Calculated properties

BeZr (space group Cmcm)
functional: PBEsol
Poisson's ratio (Hill average): 0.330
longitudinal speed of sound in a polycrystal: 5.508 km/s
transverse speed of sound in a polycrystal: 2.775 km/s
elastic Debye temperature: 371.0 K

In$_{3}$O$_{3}$N (space group R$\bar{3}$m)
functional: r²SCAN
quadrupole coupling size (N): 1.40 MHz
highest NQR line (N): 1.05 MHz

Ta$_{2}$NbB$_{4}$ (space group Immm)
functional: r²SCAN
remark: metallic, and in good metals electrons carry most of the heat
electronic thermal conductivity by Wiedemann Franz at 300 K: 78 W/(m K)
bulk over shear modulus: 1.35
longitudinal sound speed: 7.25 km/s
transverse sound speed: 4.43 km/s
mean sound speed: 4.89 km/s
Debye temperature: 668 K
minimum lattice thermal conductivity: 1.9 W/(m K)

Ge$_{3}$Te$_{2}$Se (space group P3m1)
functional: HSE06
calculated band gap: 0.73 eV

Ga$_{2}$GeO$_{4}$F$_{2}$ (space group Pnma)
functional: r²SCAN
mean phonon frequency (Ga): 249 cm-1
mean phonon frequency (Ge): 308 cm-1
mean phonon frequency (O): 510 cm-1
mean phonon frequency (F): 325 cm-1

Ca$_{3}$In$_{2}$As$_{4}$ (space group Pnnm), Sn dopant on an In site (Sn$_\text{In}$), at the allowed chemical potentials that minimize its formation energy
functional: r2SCAN+rVV10 with HSE06 band edges
formation energy with Fermi level at valence band top (charge +1): -0.06 eV
formation energy with Fermi level at valence band top (charge 0): 0.80 eV
formation energy with Fermi level at valence band top (charge -1): 1.74 eV

szomolnokite (FeSO$_{4}$·H$_{2}$O) (space group C2/c)
functional: PBE+U
remark: in its own antiferromagnetic order
net magnetic moment: 0.00 μB/atom

Hf6NbRh5 (space group Immm)
functional: r²SCAN
field gradient Vzz (Nb): -0.76 ×10²¹ V/m²
field gradient's asymmetry (Nb): 0.95
quadrupole coupling size (Nb): 5.89 MHz
highest NQR line (Nb): 0.907 MHz

SrCa$_{2}$Ga$_{3}$ (space group P4/mmm)
functional: PBEsol
volume: 25.0 Å³/atom

ZrNiSn (space group P6$_{3}$mc)
functional: PBEsol
remark: without LO-TO splitting
highest zone-center phonon frequency: 232 cm-1

ErHg3 (space group P63/mmc)
functional: r²SCAN
unscreened plasma energy of free electrons: 5.52 eV
least unscreened plasma energy over polarisations: 5.40 eV
lowest plasmon: 9.39 eV
plasmonic quality −ε1/ε2 at 633 nm: 1.1
sunlight absorbed by an opaque piece: 27 %
daylight through a 10 nm film: 30 %

Tl$_{3}$Re$_{2}$OCl$_{10}$ (space group I4/mmm)
functional: r2SCAN+rVV10
density: 5.41 g/cm³